Calculated properties

When ordered Mg$_{0.75}$Zn$_{0.25}$O (space group Cm, #8) is calculated with r2SCAN meta-GGA, the peak electromechanical coupling k² of the shear thickness mode is 30.4 %, the maximum clamped-film piezoelectric constant e$_{31}$,f is 1.78 C/m² and the highest figure of merit for piezoelectric energy harvesting is 38.3 GPa. We ran r2SCAN meta-GGA on Nb$_2$Si$_2$O$_8$(SO$_4$) (space group Cc, #9) and found that its peak electromechanical coupling k² of the shear thickness mode is 1.2 %, its maximum clamped-film piezoelectric constant e$_{31}$,f is 0.21 C/m² and its highest figure of merit for piezoelectric energy harvesting is 0.54 GPa. We ran r2SCAN+rVV10 and r2SCAN on Zr2Se3S (space group Pmn21) and found that its peak electromechanical coupling k² of the shear thickness mode is 0.2 %, its maximum clamped-film piezoelectric constant e$_{31}$,f is 0.11 C/m² and its highest figure of merit for piezoelectric energy harvesting is 0.05 GPa. We ran r2SCAN meta-GGA on Cd2SnSiP4 (space group I-4) and found that its peak electromechanical coupling k² of the shear thickness mode is 0.5 %, its maximum clamped-film piezoelectric constant e$_{31}$,f is 0.17 C/m² and its highest figure of merit for piezoelectric energy harvesting is 0.2 GPa. We ran r2SCAN meta-GGA on NaMg$_4$V$_3$O$_{12}$ (space group I$\bar{4}$2d, #122) and found that its peak electromechanical coupling k² of the shear thickness mode is 0.3 %, its maximum clamped-film piezoelectric constant e$_{31}$,f is 0.13 C/m² and its highest figure of merit for piezoelectric energy harvesting is 0.22 GPa. When ZnGa2SiAs4 (space group I-42m) is calculated with r2SCAN meta-GGA, the peak electromechanical coupling k² of the shear thickness mode is 0.4 %, the maximum clamped-film piezoelectric constant e$_{31}$,f is 0.19 C/m² and the highest figure of merit for piezoelectric energy harvesting is 0.3 GPa.